DFT results

Crystal; Symmetry; Method; Result
V5Te8; C2/m; r2SCAN+rVV10; "states at the Fermi level per eV per atom of its element (V 3d) 0.76; states at the Fermi level per eV per atom of its element (Te 5s) 0.006; states at the Fermi level per eV per atom of its element (Te 5p) 0.14"
La2Au4InGe3; P-4m2; r²SCAN; states at the Fermi level per eV per atom of its element (Ge 4p) 0.35
FeRuPt₁₄; Amm2; r²SCAN; "states at the Fermi level per eV per atom of its element (Fe 3d) 0.40; states at the Fermi level per eV per atom of its element (Ru 4d) 1.39; states at the Fermi level per eV per atom of its element (Pt 5d) 1.29"
Y₂ScHf₃N₆; C2/m; r²SCAN; "states at the Fermi level per eV per atom of its element (Y 4d) 0.30; states at the Fermi level per eV per atom of its element (Sc 3d) 0.42; states at the Fermi level per eV per atom of its element (Hf 5d) 0.37; states at the Fermi level per eV per atom of its element (N 2p) 0.075"
ScAuGe; P-6m2; r²SCAN; "states at the Fermi level per eV per atom of its element (Sc 3d) 0.27; states at the Fermi level per eV per atom of its element (Au 5d) 0.032; states at the Fermi level per eV per atom of its element (Ge 4s) 0.006; states at the Fermi level per eV per atom of its element (Ge 4p) 0.066"
La₃Pd₂Cu₄; C2/m; r²SCAN; "states at the Fermi level per eV per atom of its element (La 5d) 1.12; states at the Fermi level per eV per atom of its element (La 4f) 0.10; states at the Fermi level per eV per atom of its element (Pd 4d) 0.14; states at the Fermi level per eV per atom of its element (Cu 3d) 0.081"
TiFeSi; Pnma; r²SCAN; "states at the Fermi level per eV per atom of its element (Ti 3d) 0.36; states at the Fermi level per eV per atom of its element (Fe 3d) 0.31; states at the Fermi level per eV per atom of its element (Si 3p) 0.055"
Nb₃VMn₄; P4/mmm; r²SCAN; "states at the Fermi level per eV per atom of its element (Nb 4d) 0.45; states at the Fermi level per eV per atom of its element (V 3d) 0.27; states at the Fermi level per eV per atom of its element (Mn 3d) 0.42"
Hf₆N₅; C2/m; r²SCAN; "states at the Fermi level per eV per atom of its element (Hf 5d) 0.49; states at the Fermi level per eV per atom of its element (N 2p) 0.11"
Ni₁₄PdCu; Amm2; r²SCAN; "states at the Fermi level per eV per atom of its element (Ni 3d) 1.12; states at the Fermi level per eV per atom of its element (Pd 4d) 0.44; states at the Fermi level per eV per atom of its element (Cu 3d) 0.35"
Ni₃Pd₂Se₈; C2/m; r²SCAN; "states at the Fermi level per eV per atom of its element (Ni 3d) 0.47; states at the Fermi level per eV per atom of its element (Pd 4d) 0.47; states at the Fermi level per eV per atom of its element (Se 4p) 0.45"
ScAuIn₂; P4/mmm; r²SCAN; "states at the Fermi level per eV per atom of its element (Sc 3d) 0.88; states at the Fermi level per eV per atom of its element (Au 5d) 0.12; states at the Fermi level per eV per atom of its element (In 5s) 0.044; states at the Fermi level per eV per atom of its element (In 5p) 0.26"
Y3Fe2Co7; R-3m; r²SCAN; "states at the Fermi level per eV per atom of its element (Y 4d) 0.42; states at the Fermi level per eV per atom of its element (Fe 3d) 0.36; states at the Fermi level per eV per atom of its element (Co 3d) 0.60"
ScCoNiSn; F-43m; r²SCAN; "states at the Fermi level per eV per atom of its element (Sc 3d) 0.34; states at the Fermi level per eV per atom of its element (Co 3d) 0.091; states at the Fermi level per eV per atom of its element (Ni 3d) 0.23; states at the Fermi level per eV per atom of its element (Sn 5s) 0.009; states at the Fermi level per eV per atom of its element (Sn 5p) 0.12"
La2Rh6P; Fm-3m; r²SCAN; "states at the Fermi level per eV per atom of its element (La 5d) 0.20; states at the Fermi level per eV per atom of its element (La 4f) 0.030; states at the Fermi level per eV per atom of its element (Rh 4d) 1.17; states at the Fermi level per eV per atom of its element (P 3p) 0.22"
ordered HfCoIrGa₀.₅Al₀.₅; P-4m2; r²SCAN; "states at the Fermi level per eV per atom of its element (Hf 5d) 0.28; states at the Fermi level per eV per atom of its element (Co 3d) 0.25; states at the Fermi level per eV per atom of its element (Ir 5d) 0.23; states at the Fermi level per eV per atom of its element (Ga 4s) 0.022; states at the Fermi level per eV per atom of its element (Ga 4p) 0.20; states at the Fermi level per eV per atom of its element (Al 3p) 0.21"
Co₂Rh; C2/m; r²SCAN; "states at the Fermi level per eV per atom of its element (Co 3d) 0.73; states at the Fermi level per eV per atom of its element (Rh 4d) 0.65"
BaNi2In; P63/mmc; r²SCAN; "states at the Fermi level per eV per atom of its element (Ba 5d) 0.38; states at the Fermi level per eV per atom of its element (Ni 3d) 0.73; states at the Fermi level per eV per atom of its element (In 5s) 0.034; states at the Fermi level per eV per atom of its element (In 5p) 0.58"
NiPt₂O₆; P-31m; r2SCAN+U; "states at the Fermi level per eV per atom of its element (Ni 3d) 0.11; states at the Fermi level per eV per atom of its element (Pt 5d) 0.38; states at the Fermi level per eV per atom of its element (O 2p) 0.32"
Hf₄CoP; P4/mcc; r²SCAN; "states at the Fermi level per eV per atom of its element (Hf 5d) 0.94; states at the Fermi level per eV per atom of its element (Co 3d) 0.67; states at the Fermi level per eV per atom of its element (P 3p) 0.13"
CaAg3; R-3m; r²SCAN; "states at the Fermi level per eV per atom of its element (Ca 3d) 0.40; states at the Fermi level per eV per atom of its element (Ag 4d) 0.036"
YPd₇P₂; I4/mmm; r²SCAN; "states at the Fermi level per eV per atom of its element (Y 4d) 0.24; states at the Fermi level per eV per atom of its element (Pd 4d) 0.30; states at the Fermi level per eV per atom of its element (P 3p) 0.57"
YNi₂; Fd-3m; r²SCAN; "states at the Fermi level per eV per atom of its element (Y 4d) 0.29; states at the Fermi level per eV per atom of its element (Ni 3d) 0.30"
Y₈RuPd₂; C2/m; r²SCAN; "states at the Fermi level per eV per atom of its element (Y 4d) 0.97; states at the Fermi level per eV per atom of its element (Ru 4d) 0.31; states at the Fermi level per eV per atom of its element (Pd 4d) 0.19"